Ba2ScAlTe5 (space group Cmc21, No. 36) | r2SCAN+rVV10 | elastic tensor component C44: 12.6 GPa | elastic tensor component C55: 31.1 GPa | elastic tensor component C66: 21.8 GPa
Li4Mn3Fe3Sb2O16 (space group P1, No. 1) | r2SCAN+U | energy above the ground-state hull: 7 meV atom⁻¹ | density: 4.86 g/cm3 | formation enthalpy with spin-orbit coupling: -1.949 eV per atom
Li2ScNpCl8 (space group P2/m, No. 10) | r2SCAN+rVV10 | magnetization M: 0.33 Bohr magnetons per atom
K2BeVSe4 (space group Fddd, No. 70) | r2SCAN+SOC | orbital moment per V atom (M ∥ a): -0.030 μB | orbital moment per Se atom (M ∥ a): 0.002 μB | vanadium orbital moment m_orb for S ∥ c: -0.015 μB
Rb2Te3 (space group Pnma, No. 62), O(Te) defect, Wyckoff position 4c at (0.24, 0.25, 0.78) | r2SCAN+rVV10 with HSE06 band edges (remark: further charges may be stable) | photoluminescence linewidth at 300 K for recombination of a valence-band hole with the defect in charge state -2: 0.33 eV
ordered Sc0.5Al0.5N (space group Pm, No. 6), V(N)⁰ defect (site 1 of 8), cell size N_atoms = 32 | hybrid DFT (HSE06) | computed largest energy gap near the Fermi level: 1.591 eV | computed energy of the lowest unoccupied state relative to the highest occupied state: 0.000 eV
MnH10C8O12 (space group P-1, No. 2) | r2SCAN+U+rVV10 | shortest H–O distance: 0.98 Å | shortest C–O distance: 1.24 Å | shortest Mn–O distance: 2.14 Å
diamond cubic Si (space group Fd-3m), Bi on Si's site next to Se on Si's site | hybrid DFT (HSE06) | total magnetisation (charge state +1): 0 μB | total magnetisation (charge state 0): 1 μB
Ni6Cu2Al (space group P42/mnm, No. 136) | DFT (r2SCAN) | Drude plasma frequency: 4.53 eV | rms band velocity at the Fermi level: 3.22 ×10⁵ m/s | figure of merit ρ0λ: 10.0 ×10⁻¹⁶ Ω m² | minimum plasma energy ħω_p: 4.42 eV | largest principal plasma frequency: 4.59 eV | ρλ along the most favorable axis: 9.94 ×10⁻¹⁶ Ω m²
Lu8O8H7F (space group R3m, No. 160), at a pressure of 5 GPa | hybrid DFT (HSE06) | V/N: 11.5 Å³/atom
PtAl4Si (space group P4/mmm) | DFT-PBEsol | V/N: 17.3 Å³/atom
BaB4O7 (space group Pmn21), at 600 K | DFT (r2SCAN) | phonon frequency below which 50% of the heat is carried for a grain size of 100 nm: 172 cm-1 | phonon frequency below which 90% of the heat is carried for a grain size of 100 nm: 571 cm-1
BaAl2Te4 (space group P4/nbm, No. 125), Te(i) defect | r2SCAN+rVV10 with HSE06 band edges | charge-state transition level (2+/+) referenced to the VBM: 1.22 eV | charge-state transition level (2+/+) under the CBM: 1.03 eV | charge-state transition level (+/0) referenced to the VBM: 1.23 eV | charge-state transition level (+/0) under the CBM: 1.03 eV | charge-state transition level (0/-) referenced to the VBM: 1.80 eV | charge-state transition level (0/-) under the CBM: 0.45 eV
ZnTe, N(Te)-V(Zn) | hybrid DFT (HSE06) (remark: N_Te–v_Zn(+1) can rearrange into a lower defect; the host may rearrange around N_Te–v_Zn(+1); N_Te–v_Zn can rearrange into a lower defect) | total magnetisation (charge state +1): 0 μB
C8H6N2O2S4 (space group P-1, No. 2) | r2SCANh | computed direct band gap: 1.861 eV
Y2NiIrB2N2 (space group P-4m2, No. 115) | DFT (r2SCAN) | maximum ρλ over the transport axes: 15.3 ×10⁻¹⁶ Ω m²
NaCuIrBr6 (space group P-31c) | r2SCAN+rVV10 | absolute value of the spin moment μS at the Cu site (SOC included): 0.41 μB | net μ_spin (SOC): 0.94 μB per formula unit
Hf6CoP2 (space group P-62m, No. 189) | DFT (r2SCAN) | bare intraband plasma frequency ħω_p: 3.55 eV | smallest eigenvalue of the unscreened plasma frequency tensor: 2.12 eV | lowest plasmon energy ħω_pl: 19.21 eV | Q_LSP (−ε′/ε″) at 633 nm: 0.03 | solar absorptivity of the opaque material: 44 % | visible transmittance T_vis at a film thickness of 10 nm: 23 %
BaB4S7 (space group Pmn21, No. 31) | r2SCAN shifted to the HSE06 gap | static refractive index n(0): 2.42 | ε∞: 5.87 | real refractive index (589 nm): 2.52 | birefringence in the long-wavelength limit: 0.030 | double refraction for 589 nm light: 0.038 | Abbe no.: 22
PtSi3As2 (space group P1) | DFT (r2SCAN) | refractive index n for polarisation along θ = 82° from z, φ = −155° from x: 4.160 | refractive index n for polarisation along θ = 8° from z, φ = 26° from x: 4.391 | refractive index n for polarisation along θ = 90° from z, φ = −65° from x: 4.454
BaAg3Au (space group I4mm, No. 107) | DFT (r2SCAN) | bare intraband plasma frequency ħω_p: 4.49 eV | smallest eigenvalue of the unscreened plasma frequency tensor: 4.07 eV | lowest plasmon energy ħω_pl: 7.63 eV | Q_LSP (−ε′/ε″) at 633 nm: 0.74 | solar absorptivity of the opaque material: 36 % | visible transmittance T_vis at a film thickness of 10 nm: 43 %
Zr2RuSi2 (space group Immm, No. 71) | hybrid DFT (HSE06) | lowest q = 0 optical phonon frequency ν_opt (minus sign if imaginary): 151.0 cm-1
Cs3ReO5 (space group Cmcm, No. 63) | DFT (r2SCAN) | electron Fröhlich parameter αe: 7.37 | hole Fröhlich parameter αh: 25.2 | average LO phonon energy: 29 meV
TiAlCu3 (space group R-3m, No. 166), R-3m ordered phase, 57% dissimilar pairs | EAM (force field) | V/N: 14.1 Å³/atom